Simulation summary

| crystal | symmetry | theory | result |
|---|---|---|---|
| NiPt<sub>6</sub>Au | P4/mmm, tetragonal | r²SCAN | Ni 3d partial density of states at the Fermi level per eV per Ni atom 1.16; Pt 5d partial density of states at the Fermi level per eV per Pt atom 0.94; Au 5d partial density of states at the Fermi level per eV per Au atom 0.23 |
| Nb<sub>6</sub>AlTe | Pm-3, cubic | r²SCAN | Nb 4d partial density of states at the Fermi level per eV per Nb atom 1.41; Al 3p partial density of states at the Fermi level per eV per Al atom 0.49; Te 5s partial density of states at the Fermi level per eV per Te atom 0.025; Te 5p partial density of states at the Fermi level per eV per Te atom 0.095 |
| RhPdCuSb | F-43m | r²SCAN | Rh 4d partial density of states at the Fermi level per eV per Rh atom 0.89; Pd 4d partial density of states at the Fermi level per eV per Pd atom 0.31; Cu 3d partial density of states at the Fermi level per eV per Cu atom 0.12; Sb 5s partial density of states at the Fermi level per eV per Sb atom 0.10; Sb 5p partial density of states at the Fermi level per eV per Sb atom 0.48 |
| NiPd5Zn6 | Cmmm | r²SCAN | Ni 3d partial density of states at the Fermi level per eV per Ni atom 0.33; Pd 4d partial density of states at the Fermi level per eV per Pd atom 0.10; Zn 3d partial density of states at the Fermi level per eV per Zn atom 0.007 |